[PET-OMat-S (machine-learned potential)] Sn₂Co₂Ca (I4/mmm, tetragonal): volume of the unit cell = 203.5 Å³, number of formula units Z = 2, volume per atom = 20.35 Å³
[r2SCAN] lithium aluminum selenide (I4̄2d, tetragonal): volume of the unit cell = 371.0 Å³, number of formula units Z = 4
[r2SCAN] Ti₅C₄Bi (P6₃/mmc, hexagonal): cell volume V = 246.8 Å³, number of atoms in the cell = 20
[PET-MAD-S 1.6 (machine-learned potential)] W₃Ta₂CN₄ (Amm2, orthorhombic): conventional cell volume = 209.2 Å³, number of atoms in the cell = 20, volume per atom = 10.46 Å³
[PBEsol] Ca2OsH6 (Fm-3m): cell volume = 366.4 Å³, number of atoms in the cell = 36
[HSE06] CsRbK2CuAs2 (R3m): unit cell volume (hexagonal axes) = 838.2 Å³, number of atoms in the cell = 21
[LDA] zinc-blende HgSe (F-43m): unit cell volume (8 atoms) = 223.7 Å³
[r2SCAN] SnNi₂Pd₄Ge₂ (Pm, monoclinic): unit cell volume (Z = 1) = 132.6 Å³
[r2SCAN] AlNbTiC (P6₃mc, hexagonal): unit cell volume (Z = 2) = 113.3 Å³
[r2SCAN] Dy2Pt6Ga (C2/m): conventional cell volume = 323.5 Å³, number of formula units Z = 2
[PBEsol] HgNaSbO₄ (I4̄, tetragonal): volume of the unit cell = 258.7 Å³, number of formula units Z = 2
[r2SCAN] ZnAg₂ (C2/c, monoclinic): unit cell volume = 194.3 Å³, number of atoms in the cell = 12